| compound | space group | method | result |
|---|---|---|---|
| InGa3N3As | P3m1 | optB88-vdW | conventional cell volume 126.0 Å³; number of formula units Z 1 |
| Cu2Al3 | P-3m1 | EAM (force field) | conventional cell volume 79.78 Å³; number of atoms in the cell 5 |
| hexagonal Zr3Ti2Ga3 | P6_3/mcm | r2SCAN meta-GGA | cell volume (16 atoms) 298.9 Å³ |
| tetragonal Ba4As2O | I4mm | r2SCAN+rVV10 | volume of the conventional unit cell (Z = 2) 454.7 Å³ |
| RbInW2O8 | P-3m1 | DFT (PBEsol) | cell volume V 227.3 Å³; number of formula units Z 1 |
| orthorhombic Ca4SeTe3 | Cmmm | PET-OMat-S (machine-learned potential) | unit cell volume 499.1 Å³; number of formula units Z 2 |
| 2H-TaSe2 | - | r2SCAN+D4 | cell volume V (Z = 2) 135.7 Å³; volume per atom 22.61 Å³ |
| Sn2PbGeSe2Te2 | Pm | DFT-LDA | volume of the unit cell (8 atoms) 221.2 Å³; volume per atom 27.65 Å³ |
| cubic SiB6 | Pm-3m | r2SCAN meta-GGA | conventional cell volume 70.43 Å³; number of formula units Z 1 |
| AgI | P-3m1 | vdW-DF3-opt1 | unit cell volume 124.8 Å³; number of atoms in the cell 4 |
| BaSrZrTiO6 | F-43m | rigid-ion Morse (force field) | unit cell volume 537.5 Å³; number of formula units Z 4 |
| orthorhombic ordered ZrNBr0.25Cl0.25I0.5 | Fmm2 | r2SCAN+D3(BJ) | volume of the conventional unit cell 1081 Å³; number of atoms in the cell 48 |
| monoclinic KBiO2 | C2/c | HSE06 hybrid DFT | unit-cell volume (Z = 4) 315.9 Å³; volume per atom 19.74 Å³ |
| orthorhombic ZrGeO4 | Cmmm | DFT (PBE) | cell volume (12 atoms) 138.5 Å³ |
| Ba2Sr2Pt | P4/mmm | r2SCAN meta-GGA | cell volume V (5 atoms) 243.9 Å³ |
| monoclinic CsH3Cd2S2O10 | C2/m | DFT (PBEsol) | unit cell volume 457.9 Å³; number of formula units Z 2; volume per atom 12.72 Å³ |
| TlScSe2 | P-3m1 | r2SCAN+rVV10 | unit cell volume (Z = 1) 103.8 Å³ |
| rhombohedral AuAg3 | R-3m | DFT (PBEsol) | cell volume V (hexagonal axes, 12 atoms) 200.5 Å³ |
| CaMg4Pd | Pmma | r2SCAN meta-GGA | conventional cell volume 281.6 Å³; number of formula units Z 2 |
| trigonal In6P5As | P3m1 | GFN1-xTB (tight binding) | unit cell volume (12 atoms) 322.5 Å³ |
| tetragonal Zn2SnSe4 | P-42m | PBEsol+U | volume of the unit cell (7 atoms) 172.0 Å³ |
| rhombohedral Li4CaSb2 | R-3m | r2SCAN meta-GGA | unit cell volume (hexagonal axes, 21 atoms) 459.0 Å³ |
| tetragonal TiTa8 | I4/mmm | PET-MAD-S 1.6 (machine-learned potential) | unit-cell volume 324.4 Å³; number of atoms in the cell 18; volume per atom 18.02 Å³ |
| orthorhombic EuNd2Tl3In2 | Cmcm | PBE+U | cell volume (32 atoms) 939.5 Å³ |